Calculated properties

compound  symmetry  system  method  remark  result  measured
C<sub>11</sub>H<sub>12</sub>ClNO<sub>4</sub>S  P-1, No. 2  -  r²SCAN+rVV10  -  ⟨V<sub>Bader</sub>⟩(C) 9.4 Å^3; ⟨V<sub>Bader</sub>⟩(H) 6.0 Å^3; ⟨V<sub>Bader</sub>⟩(O) 16.1 Å^3; ⟨V<sub>Bader</sub>⟩(N) 11.3 Å^3; ⟨V<sub>Bader</sub>⟩(S) 5.9 Å^3; ⟨V<sub>Bader</sub>⟩(Cl) 28.8 Å^3  -
NaO  P6<sub>3</sub>/mmc, No. 194  at 1.5 GPa  mBEEF  -  calculated energy band gap 2.6 eV  -
X2-Er<sub>2</sub>SiO<sub>5</sub>  C2/c, No. 15  -  r2SCAN  -  G-modulus 67.6 GPa; modulus of elasticity in tension 166 GPa; Poisson ratio (ν) 0.23; ρ 7.08 g/cc; bulk modulus (K) 97.4 GPa; universal anisotropy 0.65  density = 6.8 g/cm³
corundum-type In<sub>2</sub>O<sub>3</sub>  -  -3% uniaxial strain parallel to [1-100]  BLYP  -  average electron effective mass 0.16 m₀  unstrained In2O3 (cubic, Ia-3): electron mass = 0.3 m_e
rocksalt ThGe  -  -  r2SCAN  -  ρ 8.95 g/cc; energy above the lowest-energy combination of other phases -157 meV per atom; E<sub>coh</sub> 5.81 eV atom⁻¹; electronic density of states at the Fermi level N(E<sub>F</sub>) 0.23 per eV per atom  density = 9.15 g/cm³ (NaCl type, pycnometry)
BaLa2PtO5  P4/mbm  Pt on La's site  HSE06  -  ε(0/+1) − E<sub>v</sub> 0.64 eV; donor ionization energy (0/+1) 3.03 eV; acceptor ionization energy (-1/0) 0.75 eV; E<sub>c</sub> − ε(-1/0) 2.92 eV; ε(-2/-1) − E<sub>v</sub> 1.87 eV; E<sub>c</sub> − ε(-2/-1) 1.80 eV  -
Mg<sub>8</sub>Rh<sub>2</sub>Au  C2/m, No. 12  -  r2SCAN  -  imaginary part of the dielectric constant due to interband transitions at 3 eV 9.6; imaginary part of the dielectric constant due to interband transitions at 5 eV 4.0  -
LuAgSi  P-62m  holes  r²SCAN with spin–orbit coupling  The undoped crystal's own electrons and holes change the coefficient by 10 μV/K or more up to 10²¹ per cm³ at 300 K, up to 10²¹ at 600 K and up to 10²¹ at 900 K, and the second set's often at heavier doping and lower temperature too. Those values, of which some even have their sign reversed, hang on the overlap, and on giving electrons and holes the same relaxation time. r2SCAN can close a real gap. HSE06 gives these bands no gap  thermopower S with 1e+18 carriers/cm³ at 600 K -11 uV/K; thermopower S with 1e+19 carriers/cm³ at 600 K -11 uV/K; thermopower S with 1e+20 carriers/cm³ at 600 K -8 uV/K; thermopower S with 1e+21 carriers/cm³ at 600 K 36 uV/K  -
BaIr2GeB  I4mm  -  r2SCAN  -  ρ × λ (worst axis) 29.3 ×10⁻¹⁶ Ω m²  -
Ag6Zn5Al  Cmmm  -  r2SCAN  -  density of states at the Fermi level 0.23 per eV per atom  -
Ti<sub>4</sub>ZnC<sub>2</sub>  Cmcm, No. 63  -  r2SCAN  metallic, and in good metals electrons carry most of the heat  bulk-to-shear modulus ratio 1.55; compressional wave velocity 7.93 km/s; speed of sound (transverse waves) 4.67 km/s; average sound velocity 5.18 km/s; θ<sub>D</sub> 657 K; minimum lattice thermal conductivity 1.7 W/(m·K)  -
MgZrCuAu  F-43m  -  r2SCAN  -  plasma energy ħω_p 4.23 eV; Fermi velocity v<sub>F</sub> (rms) 5.36 ×10⁵ m/s; product of electrical resistivity ρ and carrier mean free path λ 15.7 ×10⁻¹⁶ Ω m²  -
AmI<sub>2</sub>  P2<sub>1</sub>/c, No. 14  -  r²SCAN+rVV10  -  shortest Am–I distance 3.23 Å  -
MnNi2AuN  P4/mmm, no. 123  -  r2SCAN  -  C<sub>11</sub> 326 GPa; C<sub>12</sub> 155 GPa; C<sub>13</sub> 114 GPa; C<sub>33</sub> 338 GPa; C<sub>44</sub> 66.4 GPa; C<sub>66</sub> 69.5 GPa  -
Ta<sub>2</sub>Be(312) surface  I4/mcm, No. 140  -  r2SCAN  -  work function Φ 4.3 eV  -
CaB<sub>2</sub>C<sub>4</sub>  Amm2, No. 38  -  HSE06  -  calculated energy band gap 0.3 eV  -
Sr<sub>2</sub>ZnO<sub>3</sub>  C2/c, No. 15  -  r2SCAN  -  first-order pressure coefficient of the electronic gap 37.2 meV/GPa; calculated volume deformation potential of the band gap a<sub>V</sub> -3.16 eV; calculated dE_g^dir/d ln V -3.16 eV; bulk modulus (K) 84.8 GPa  -
ThRe4P2  Cmmm, no. 65  -  r2SCAN  -  shortest Re–P distance 2.40 Å; shortest Th–P distance 3.14 Å  -
FeSi<sub>4</sub>As<sub>4</sub>  P1, No. 1  Ge incorporated on the As sublattice (Ge<sub>As</sub>), Wyck. 1a, frac. coords. 0.33 0.23 0.77, most defect-favoring growth limit  r²SCAN with HSE06 band edges  further charges may be stable  E<sub>f</sub>(q = 0, E<sub>F</sub> = E<sub>VBM</sub>) 0.94 eV; E<sub>f</sub>(q = -1, E<sub>F</sub> = E<sub>VBM</sub>) 1.79 eV  -
C<sub>16</sub>H<sub>14</sub>BrNO<sub>4</sub>  P2<sub>1</sub>, No. 4  -  r²SCAN+rVV10 shifted to the HSE06 gap  -  direct absorption onset at α = 1 μm⁻¹ 4.82 eV; calculated absorption onset energy minus bandgap 0.03 eV; direct absorption onset at α = 10 μm⁻¹ 5.50 eV; direct absorption coefficient at 589 nm 0.00 per μm; limiting efficiency of a 0.5-micrometre-thick solar cell based on the direct absorption spectrum 0.0 %  -
Ba<sub>6</sub>CuAu  P-31c, No. 163  -  r2SCAN  -  principal EFG component V<sub>zz</sub> at the Ba site -6.83 ×10²¹ V/m²; Ba quadrupolar coupling magnitude 39.0 MHz; highest-frequency Ba NQR line 19.9 MHz; η of the EFG at Cu 0.00  -
InAs(110) covered by cubic GeTe(110)  -  -  r²SCAN+rVV10 with HSE06 band edges  -  VBO (GeTe relative to InAs) 0.72 eV; CBO (GeTe relative to InAs) 0.71 eV  -
SnV<sub>3</sub>O<sub>8</sub>  P1, No. 1  -  GW (G₀W₀@r²SCAN)  -  VBM splitting between the two spin channels 2.44 eV; separation of the spin-resolved conduction band edges E<sub>c</sub>↑ and E<sub>c</sub>↓ 0.44 eV; quasiparticle residue at the top of the valence band 0.62; renormalisation factor Z at the conduction-band minimum 0.64  -
Nb(O<sub>2</sub>)F<sub>5</sub>  Imm2, No. 44  -  r²SCAN+rVV10  -  heat of formation -2.5 eV atom⁻¹  -